Crystal	Symmetry	Method	Remark	Result
ordered Hg0.5Cd0.5Te0.2Se0.2S0.6	#82	r2SCAN+rVV10	-	unit cell volume 2201 Å³; number of atoms in the cell 80; volume per atom 27.51 Å³
Fe5Sn	#65	PBEsol	-	unit cell volume 149.0 Å³; number of atoms in the cell 12
wurtzite lithium bromide	-	r2SCAN+D3(BJ)	-	unit cell volume 97.28 Å³; number of formula units Z 2
Ru5Rh3	#25	r2SCAN+rVV10	-	unit cell volume 107.7 Å³; number of formula units Z 1
LiSr2BiO	P4/mmm	r2SCAN	-	unit cell volume (5 atoms) 120.2 Å³; volume per atom 24.03 Å³
CaY2Te4	#10	HSE06	-	unit cell volume 243.3 Å³; number of formula units Z 1
B1 zinc(II) oxide	-	HSE06	-	unit cell volume (8 atoms) 78.74 Å³
NaAlS2	#164	r2SCAN	-	unit cell volume 71.38 Å³; number of atoms in the cell 4; volume per atom 17.85 Å³
YPtTiTe5	#36	r2SCAN+rVV10	-	unit cell volume 870.7 Å³; number of formula units Z 4
NbPdSi	#62	PET-OMAD-S (machine-learned potential)	-	unit cell volume 177.4 Å³; number of formula units Z 4
vanadium antimonate (VSbO4)	#109	r2SCAN+U	-	unit cell volume (24 atoms) 265.0 Å³
ordered Co2Si0.5Ge0.5	#26	r2SCAN	doubtful	unit cell volume 130.7 Å³; number of atoms in the cell 12; volume per atom 10.90 Å³
chalcopyrite-ordered InGaAs2	-	r2SCAN	-	unit cell volume 407.3 Å³; number of formula units Z 4
LaTi2PdAu	#107	LDA	-	unit cell volume 203.2 Å³; number of atoms in the cell 10
HfPt2Se5Te	#156	rVV10	-	unit cell volume (Z = 1) 218.9 Å³; volume per atom 24.32 Å³
Ag2Au6GeSb	#5	r2SCAN	-	unit cell volume (Z = 2) 367.4 Å³; volume per atom 18.37 Å³
C11b Cr2Al	I4/mmm	optB88-vdW	-	unit cell volume 74.84 Å³; number of atoms in the cell 6
Cs2BaSrF6	Fm-3m	PET-MAD-S 1.6 (machine-learned potential)	-	unit cell volume 945.8 Å³; number of formula units Z 4
Nb5Al3	#140	r2SCAN	-	unit cell volume (Z = 4) 550.4 Å³
PdGa2O3	P-1	r2SCAN	-	unit cell volume 552.0 Å³; number of atoms in the cell 48
AgAuS	#11	PET-OMat-S+D3(BJ) (machine-learned potential)	-	unit cell volume 130.6 Å³; number of formula units Z 2; volume per atom 21.77 Å³
KBi2OF5	Cccm	PBE	-	unit cell volume (Z = 4) 599.8 Å³
Bi2ScO4Cl	#123	r2SCAN	-	unit cell volume 126.2 Å³; number of formula units Z 1; volume per atom 15.77 Å³
antifluorite magnesium stannide	-	LDA	-	unit cell volume (12 atoms) 296.4 Å³